Simulation summary

Crystal & Space group & System & measured & Theory & Result \\
\hline
GeS$_3$Si(100) & P2$_1$/c & terminated by S over Si & - & r²SCAN+rVV10 & cleavage energy 18.2 meV/Å²; tensile surface stress averaged over directions 0.0 N/m \\
S$_7$Tb$_5$ & C2/m & - & - & r2SCAN & states at the Fermi level 0.11 per eV per atom \\
ZrSe2 & P-3m1 & temperature: 300, bands: hse06, carriers: electrons, doping: 19 & - & perturbation theory (r²SCAN) & electronic permittivity, as AMSET was given it 10.7 \\
Ca2AuZn & Amm2 & - & - & r2SCAN & shear modulus 17.1 GPa; Young's modulus 45.2 GPa; Poisson ratio 0.33; density 5.54 g/cm³; hydrostatic bulk modulus 42.6 GPa; universal anisotropy index 0.32 \\
AgBeCl$_3$ & P2$_1$/c & - & - & r²SCAN+rVV10 & electrons per atom (filled shells, Ag 4d) 9.9; band centre from the valence band top (filled shells, Ag 4d) -1.58 eV; electrons per atom (filled shells, Cl 3p) 5.4; band centre from the valence band top (filled shells, Cl 3p) -2.87 eV \\
BY$_5$ & Cmcm & - & - & r2SCAN & density 4.43 g/cm³; energy above competing phases 29 meV/atom; cohesive energy 4.59 eV/atom; states at Fermi level 0.77 per eV per atom \\
monoclinic Cl$_3$Cr & - & - & Cl3Cr (hexagonal): ordered moment = 2.7 μB (for Cr, neutron diffraction) & r²SCAN-L & spin moment of Cr 2.65 μB \\
BaMo$_2$O$_{11}$Se$_2$ & Cmc2$_1$ & at 300 K & - & r2SCAN & median speed (heat carriers) 1.9 km/s \\
Al$_4$As$_3$P & Amm2 & on the lattice of Ga4PAs3 & - & B3PW91 & calculated smallest direct gap 2.671 eV \\
M-LiO$_8$Ta$_3$ & - & C$_{\mathrm{O}}$ center, site 8f at 0.12 0.32 0.08 & - & r²SCAN with HSE06 band edges & unpaired electrons (charge +4) 0.00; unpaired electrons (charge +2) 0.00; unpaired electrons (charge +1) 1; unpaired electrons (charge 0) 0.00; unpaired electrons (charge -2) 0.00 \\
Au$_3$Ge$_4$La$_2$Sc & P$\bar{4}$m2 & - & - & r2SCAN & volume 21.6 Å³ per atom \\
H$_2$NNa & P$\bar{4}$2$_1$m & -1.5% biaxial strain in the (001) plane & - & r²SCAN+D3(BJ) & lowest optical phonon at the zone centre (negative if imaginary) 149.2 cm⁻¹ \\
Ca$_2$CoO$_6$Sb & P2$_1$/c & - & - & r²SCAN+U & volume 11.6 Å³ per atom \\
Co$_3$Pt$_4$V$_2$ & C2/m & - & - & r2SCAN & site moments (V) -0.89 μB \\
P63mc ZnO(11-20) on R-3c InF3(01-12) & - & - & - & r²SCAN+rVV10 & work of separation 1.79 J/m²; shortest distance across 2.04 Å; interface dipole -0.835 eV \\
AsF$_3$GaH$_2$O$_4$Rb & C2/c & - & - & r2SCAN & electron density of states mass 0.55 m_e; effective density of conduction states at 300 K 1e+19 per cm³; distance to the next conduction band 1.66 eV; hole mass 14 m_e; hole density of states mass 14 m_e; effective density of valence states at 300 K 1.3e+21 per cm³ \\